DFT results

DFT-HSE06 run on Mn2SiO4 [Pnma] finished: ΔHf = -2.40 eV per atom [expt.: formation enthalpy = -1727.2 kJ/mol (olivine, 298.15 K)]
DFT (LDA) run on Zn2Hg4TeSSe4 [No. 8], (1,1) superlattice (remark: doubtful: it includes the strain energy of another functional's geometry) finished: ΔHf = -0.33 eV per atom
r2SCAN+D3(BJ) run on BiSbSe2Te [No. 166] finished: ΔHf = -0.27 eV per atom
DFT-r2SCAN run on LiAgF2 [No. 166] finished: ΔHf = -2.14 eV per atom
DFT-r2SCAN run on HfRhIr [P63/mmc] finished: ΔHf = -0.84 eV per atom
DFT-PBEsol run on WNiP [No. 189] finished: ΔHf = -0.46 eV per atom
DFT-PBEsol run on Ca3Cd6BiSb2 [No. 12] finished: ΔHf = -0.41 eV per atom
HSE06+D3(BJ) run on C12H16CdN2Se8 [No. 12] (remark: doubtful: it includes the strain energy of another functional's geometry) finished: ΔHf = 0.09 eV per atom
DFT-r2SCAN run on ZnAl4 [R-3m] finished: ΔHf = 0.02 eV per atom
r2SCAN+SOC run on ScAuIn [No. 189] (remark: doubtful: it includes the strain energy of another functional's geometry) finished: ΔHf = -0.78 eV per atom
DFT-r2SCAN run on ordered PbS0.25Se0.75 [No. 166] finished: ΔHf = -0.68 eV per atom
r2SCAN+rVV10 run on C10H6AgNO2 [No. 15] finished: ΔHf = -0.15 eV per atom
DFT-PBEsol run on Ti3GaB [No. 221] finished: ΔHf = -0.44 eV per atom
optPBE-vdW run on HfTa5Mn6 [No. 65] (remark: doubtful: it includes the strain energy of another functional's geometry) finished: ΔHf = -0.27 eV per atom
DFT-r2SCAN run on LaNi2Al [R-3m] finished: ΔHf = -0.50 eV per atom
HSE06+D3(BJ) run on Mo2TaVSe8 [Pmm2] (remark: doubtful) finished: ΔHf = -0.79 eV per atom